Simulation summary

Compound; Symmetry; Functional; Remark; Result
cubic ScHfIrRh; F-43m, cubic; GGA-PBEsol; -; conventional cell volume (16 atoms) 266.1 Å³
triclinic LiLa4MoTc2O12; P-1, triclinic; HSE; -; "cell volume V 252.8 Å³; number of formula units Z 1"
hexagonal CsAlSi; P63/mmc, hexagonal; r²SCAN; -; volume of the conventional unit cell (Z = 2) 196.4 Å³
cubic Sc3AgN; Pm-3m, cubic; r²SCAN; -; "unit-cell volume 86.37 Å³; number of formula units Z 1"
orthorhombic YAl; Cmcm, orthorhombic; HSE; doubtful: it relaxed to a cell whose proportions differ from the given one's by over 8%; "unit-cell volume (Z = 4) 200.4 Å³; volume per atom 25.05 Å³"
CuIn3Sb2Te2; P-4m2; r2SCAN+rVV10; -; "conventional cell volume 257.9 Å³; number of atoms in the cell 8"
rhombohedral NbAl2C3; R-3m, rhombohedral; r2SCAN+rVV10; -; "cell volume V (hexagonal axes) 1620 Å³; number of atoms in the cell 144; volume per atom 11.25 Å³"
tetragonal Ba3Mn2S6; I4/mmm, tetragonal; GGA-PBEsol; -; "volume of the conventional unit cell 529.6 Å³; number of formula units Z 2"
InBNAs; R3m; r²SCAN; -; "volume of the unit cell (hexagonal axes, Z = 3) 179.3 Å³; volume per atom 14.94 Å³"
CuGaSi; F-43m; PET-OMat-S (machine-learned potential); -; "unit cell volume 194.4 Å³; number of formula units Z 4"
tetragonal TaVW2; P4/mmm, tetragonal; MACE-MPA-0 (machine-learned potential); -; "unit-cell volume 63.97 Å³; number of atoms in the cell 4; volume per atom 15.99 Å³"
orthorhombic ZrRhPdAg; Pmmm, orthorhombic; HSE; -; unit cell volume (4 atoms) 64.78 Å³
diamond-cubic Ge; -; PET-MAD-S 1.6 (machine-learned potential); -; unit cell volume (8 atoms) 184.1 Å³
cubic HoPt3; Pm-3m, cubic; PBE+D3; -; conventional cell volume (4 atoms) 66.88 Å³
D024 TiPd3; -; GGA-PBEsol; -; cell volume V (Z = 4) 231.4 Å³
SrOs2O6; P-31m; r²SCAN; -; "cell volume V 125.0 Å³; number of atoms in the cell 9"